When Sr2Ag2Ga (space group C2/c) is calculated with DFT-PBEsol, the volume of the unit cell (Z = 4) is 512.7 Å³ and the volume per atom is 25.64 Å³.
We ran MS0 on MgPd2 (space group Fd-3m) and found that its unit cell volume is 396.3 Å³, its number of atoms in the cell is 24 and its volume per atom is 16.51 Å³.
We ran DFT (LDA) on FeRh2In (space group Fm-3m) and found that its volume of the conventional unit cell is 228.1 Å³ and its number of formula units Z is 4.
When Ca2SSe (space group R3m) is calculated with DFT-PBEsol, the volume of the unit cell (hexagonal axes) is 288.5 Å³ and the number of formula units Z is 3.
We ran r²SCAN+rVV10 on BaHg3Se4 (space group I222) and found that its cell volume (16 atoms) is 468.8 Å³.
When EuCaMn4P4 (space group P2/m) is calculated with MACE-MPA-0 (machine-learned potential), the unit cell volume (10 atoms) is 170.4 Å³.
We ran DFT (r2SCAN) on Li2YScPd2Sn2 (space group P-4m2) and found that its unit-cell volume (8 atoms) is 144.4 Å³ and its volume per atom is 18.05 Å³.
We ran DFT (r2SCAN) on ZrPdGa2 (space group Pnma) and found that its unit cell volume is 266.7 Å³ and its number of formula units Z is 4.
When In2AlAs2N (space group Imm2) is calculated with PET-OMat-S (machine-learned potential), the unit cell volume is 262.8 Å³ and the number of atoms in the cell is 12.
When rock-salt LaP (space group Fm-3m) is calculated with DFT-PBEsol, the unit-cell volume (Z = 4) is 214.1 Å³.
When PbGe2Si5 (space group R3m) is calculated with DFT-PBE, the unit cell volume (hexagonal axes) is 563.1 Å³ and the number of atoms in the cell is 24.
When BInP2 (space group P-4m2) is calculated with DFT-PBE, the conventional cell volume is 72.28 Å³ and the number of formula units Z is 1.